DFT results

1. amorphous ZrSiO4, H on O's site, mean over sites: r²SCAN (remark: the same calculation in HSE06 failed its lab check; a learned potential made the glass) transition level above valence band (+1/0) 3.87 eV, transition level above valence band (0/-1) 3.82 eV, transition level above valence band (+1/-1) 3.84 eV
2. TaCo (Pmma), at the lattice parameters of TaIr: HSE06 density of states within about 0.4 eV of the Fermi level 0.697 states/eV per atom
3. LaPdAgAl2 (P4/nmm): r²SCAN permittivity at 633 nm (ε1) -6.4, permittivity at 633 nm (ε2) 12
4. MnIn2F6 (P-1): r2SCAN+U (remark: Some of its fitted couplings may be false, so none of these values can be relied on) Curie Weiss temperature -3.6 K
5. indium-gallium-zinc-oxygen glass (14.3 at.% In, 14.3 at.% Ga, 14.3 at.% Zn and 57.1 at.% O): r2SCAN+rVV10 (remark: a learned potential made the glass) electronic dielectric constant 4.16, static dielectric constant 13.8
6. P63mc ZnO(11-20) on I-42d AgAlTe2(101): r2SCAN+rVV10 work of separation 1.05 J/m², shortest distance across 1.76 Å, interface dipole -0.33 eV
7. CdNbAu2 (P4/mmm): HSE06 lowest optical phonon at the zone centre (negative if imaginary) 72.90 cm⁻¹
8. AgBiP2Se6 (R-3), Br on the Se site, 18f position, fractional coordinates 0.0, 0.37, 0.63, synthesis conditions most favouring the defect: r2SCAN+rVV10 with HSE06 band edges formation energy with Fermi level at valence band top (charge +1) 0.37 eV, formation energy with Fermi level at valence band top (charge -1) 2.14 eV
9. SrBiO2I (Cmcm): r2SCAN+rVV10 shear modulus 26 GPa, Young's modulus 64 GPa
10. BiFeSe (Pbca): r²SCAN rms displacement along one axis at 298 K (Bi) 0.099 Å, rms displacement along one axis at 298 K (Fe) 0.099 Å, rms displacement along one axis at 298 K (Se) 0.097 Å
11. Sc2Mg2Ag (I4/mmm): r²SCAN resistivity at 300 K of a square wire 8 nm wide in r2SCAN, with any correction for spin-orbit coupling 36.3 μΩ cm, Drude lifetime of the electrons at 300 K in r2SCAN, with any correction for spin-orbit coupling 9.4 fs, phonon-limited resistivity at 77 K by Ziman's formula in r2SCAN, with any correction for spin-orbit coupling 6.31 μΩ cm, plasma energy in r2SCAN, with any correction for spin-orbit coupling 4.09 eV, rise of the phonon-limited resistivity with temperature at 300 K 0.349 % per K, ratio of the highest to the lowest resistivity by direction in r2SCAN, with any correction for spin-orbit coupling 1.58
12. YNi2GaSi (P4/nmm): r²SCAN interband ε2 (3 eV) 7.8, interband ε2 (5 eV) 7.9